monoclinic C₁₄H₁₄Br₂N₄Pb in P2/c; r²SCAN+rVV10 shifted to the HSE06 gap; refractive index at long wavelengths 1.83; electronic permittivity 3.35; refractive index at 589 nm 1.91; birefringence at long wavelengths 0.315; birefringence at 589 nm 0.412; Abbe number 12
monoclinic Rb₃PrTb₂Te₆ in C2/m; r²SCAN+rVV10 shifted to the HSE06 gap; refractive index at long wavelengths 2.48; electronic permittivity 6.14; refractive index at 589 nm 2.79; birefringence at long wavelengths 0.163; birefringence at 589 nm 0.302; onset of direct absorption at 1 per μm 2.74 eV